Calculated properties

Compound  Symmetry  Method  States at the Fermi level [per eV per atom]
Ag₃CuSb₃Se₈  R-3m  DFT-r2SCAN  0.37
CuZn₁₃  C2/m  DFT-r2SCAN  0.24
CaIrB  Cmce  DFT-r2SCAN  0.29
SrPd₂Bi  Pna2₁  DFT-r2SCAN  0.27
Sc₂IrAl₈  P4/mmm  DFT-r2SCAN  0.30
YMg2Ag4Zn  R-3m  DFT-r2SCAN  0.43
U2Co2Sn  P4/mbm  DFT-r2SCAN  1.01
Nb₃NiAl₂N  Fd-3m  DFT-r2SCAN  0.48